Computed values

Task: estimate the r2SCAN+U result for Ba$_2$VO$_3$F (space group Pmmn).
Answer: specific heat at constant volume at 298 K 0.381 J g⁻¹ K⁻¹

Task: estimate the r2SCAN+U result for MgNiW$_2$O$_8$ (space group P1).
Answer: specific heat at constant volume at 298 K 0.374 J g⁻¹ K⁻¹

Q: What does r2SCAN+U give for CoMoO3(SeO3)·H2O (space group P-1, triclinic)?
A: The specific heat at constant volume at 298 K is 0.573 J g⁻¹ K⁻¹.

Q: What does r2SCAN meta-GGA give for stannite Cu$_2$ZnSiS$_4$ (space group I-42m)?
A: The specific heat at constant volume at 298 K is 0.501 J g⁻¹ K⁻¹.

Task: estimate the r2SCAN meta-GGA result for Ca2ZnPN (space group P21/m).
Answer: specific heat at constant volume at 298 K 0.574 J g⁻¹ K⁻¹

Task: estimate the r2SCAN meta-GGA result for MgCdO$_2$ (space group R-3m).
Answer: specific heat at constant volume at 298 K 0.489 J g⁻¹ K⁻¹

Q: What does r2SCAN meta-GGA give for Ga$_7$AlP$_8$ (space group F-43m)?
A: The specific heat at constant volume at 298 K is 0.451 J g⁻¹ K⁻¹.

Task: estimate the r2SCAN meta-GGA result for KLiYF$_5$ (space group P2$_1$/c).
Answer: specific heat at constant volume at 298 K 0.745 J g⁻¹ K⁻¹

Task: estimate the r2SCAN meta-GGA result for BaSrTi2N4 (space group P4mm).
Answer: specific heat at constant volume at 298 K 0.414 J g⁻¹ K⁻¹

Q: What does r2SCAN+U give for Y2MnPdO6 (space group P21/c)?
A: The specific heat at constant volume at 298 K is 0.456 J g⁻¹ K⁻¹.

Q: What does r2SCAN+U give for BiFeIn$_2$O$_6$ (space group R3)?
A: The specific heat at constant volume at 298 K is 0.348 J g⁻¹ K⁻¹.

Q: What does r2SCAN meta-GGA give for ZnP2N4 (space group R-3)?
A: The specific heat at constant volume at 298 K is 0.544 J g⁻¹ K⁻¹.